Computed values

[r2SCAN+U+rVV10] KMn2VCl8 [C2/m]: volume = 25 Å^3/atom
[r2SCAN+D3(BJ)-ATM] Nb₈Cu [No. 139]: DOS near E_F (about ±0.2 eV) = 0.985 states/eV per atom
[MACE-MPA-0 (machine-learned potential)] TiMnCo₄ [No. 216], -1.5% biaxial strain parallel to (001): volume = 12 Å^3/atom
[r2SCAN meta-GGA] BaAg4In2 [I4/mcm]: ρ × λ (worst axis) = 20.5 ×10⁻¹⁶ Ω m²
[r2SCAN meta-GGA] Mo3Al2C [P4132], dilute Co solute (remark: it replaces Al): ΔH_sol at saturation = 0.08 eV, ΔV = -3.4 Å³ per solute atom, magnetic moment m of the solute = 0.7 μB
[r2SCAN meta-GGA] ZrSnO₄ [No. 13]: Fröhlich polaron coupling constant α_e of conduction-band electrons = 2.25, large-polaron binding energy E_p (electrons) = 178.6 meV, Fröhlich polaron mass for electrons = 1.423 m₀, hole Fröhlich coupling constant α = 3.79, large hole polaron binding energy = 307.8 meV
[r2SCAN meta-GGA] Sc₄GeSbTe₂ [No. 10]: calculated band gap with SOC = 0.00 eV
[r2SCAN meta-GGA] Zr₂NiZn₃ [No. 194]: mass density = 7.65 g/cm^3
[r2SCAN meta-GGA] Y2PdAl3 [P63/mmc]: real part of the dielectric function at 633 nm = -1.3, imaginary part of the relative permittivity at 633 nm = 19
[r2SCAN+rVV10] BaAu₂SbAs [No. 11]: stiffness coefficient c44 = 34.7 GPa, stiffness coefficient c55 = 33.9 GPa, stiffness coefficient c66 = 29.1 GPa, stiffness coefficient c15 = 3.2 GPa, stiffness coefficient c25 = -5.2 GPa, stiffness coefficient c35 = 5.2 GPa
[HSE06 hybrid DFT] Li₃MnTi₂S₆ [No. 12]: calculated energy band gap = 1.1 eV
[v2-sregTM] SrLaRu2Ge2 [P4mm], +2.25% shear strain between [100] and [001]: calculated energy band gap = 0.0 eV
[r2SCAN+rVV10] Sr2CaAs2 [Ibam], at 600 K: cubic force at classical thermal amplitudes (% of harmonic) = 26, percent of heat-carrying phonon scattering due to four-phonon processes = 23, percentage contribution of tunneling to thermal conductivity = 27
[r2SCAN+U] NaCr₃O₈ [No. 12]: magnetization M = 0.0 μ_B/atom
[r2SCAN meta-GGA] Ga substituting for Ge or Si at the C49-TiSi₂(010)/Si₀.₅Ge₀.₅(001) interface, 1.62·10¹⁴ at./cm² (remark: a nearly equal site gives another shift; an idealized interface; this method failed its lab check): energy to transfer the dopant from the Si₀.₅Ge₀.₅ interior to the interface = -0.74 eV, segregation energy from bulk C49-TiSi₂ = -0.37 eV, ΔE(Si₀.₅Ge₀.₅ → C49-TiSi₂) for the dopant, bulk to bulk = -0.37 eV
[r2SCAN meta-GGA] RbLiCrO₄ [No. 159]: elastic shear modulus = 14.9 GPa, Young's modulus E = 38.7 GPa, ν = 0.30, mass density = 3.02 g/cm^3, bulk modulus −V(∂P/∂V) = 32.2 GPa, universal anisotropy index A^U = 1.0